GGA-PBEsol predicts that Ca$_5$ZnO$_6$ (calcium zinc oxide) (C2/m, No. 12) has a unit cell volume of 308.9 Å³ and a number of atoms in the cell of 24.
MACE-MPA-0 (machine-learned potential) gives SrCa$_2$Pd$_3$O$_6$ (strontium calcium palladium oxide) (Cmmm, No. 65) a unit cell volume of 316.5 Å³ and a number of formula units Z of 2.